Y$_3$Cu$_4$Si$_4$ (No. 71) by r²SCAN → average imaginary part of the interband relative permittivity (800–2500 nm) 18
Fe$_2$CoSi (No. 71) by r²SCAN → average imaginary part of the interband relative permittivity (800–2500 nm) 25
ScFeNiP$_2$ (No. 119) by r²SCAN → average imaginary part of the interband relative permittivity (800–2500 nm) 26
LaCuSi (I41md) by r²SCAN → average imaginary part of the interband relative permittivity (800–2500 nm) 31
MgPd$_6$Ga (No. 65) by r²SCAN → average imaginary part of the interband relative permittivity (800–2500 nm) 40
PtAg$_2$Au (No. 12) by r²SCAN → average imaginary part of the interband relative permittivity (800–2500 nm) 16
Zr$_3$Ru (No. 123) by r²SCAN → average imaginary part of the interband relative permittivity (800–2500 nm) 40
Ta$_2$CrB$_6$ (No. 191) by r²SCAN → average imaginary part of the interband relative permittivity (800–2500 nm) 45
Pd$_5$GaSb (No. 123) by r²SCAN → average imaginary part of the interband relative permittivity (800–2500 nm) 47
La5RhTe4 (I4/mmm) by r2SCAN+rVV10 → average imaginary part of the interband relative permittivity (800–2500 nm) 14
Sc2Pd3Cu2 (C2/m) by r²SCAN → average imaginary part of the interband relative permittivity (800–2500 nm) 31
Sc2Ni3IrGe4 (P-4m2) by r²SCAN → average imaginary part of the interband relative permittivity (800–2500 nm) 26
Sc$_6$BiSb$_2$Te$_3$ (No. 12) by r2SCAN+rVV10 → average imaginary part of the interband relative permittivity (800–2500 nm) 6.0
Pd$_8$Zn$_2$Al (No. 12) by r²SCAN → average imaginary part of the interband relative permittivity (800–2500 nm) 41
Pt$_2$CrAl (No. 123) by r²SCAN → average imaginary part of the interband relative permittivity (800–2500 nm) 45
NiIr2Ge4 (C2/m) by r²SCAN → average imaginary part of the interband relative permittivity (800–2500 nm) 23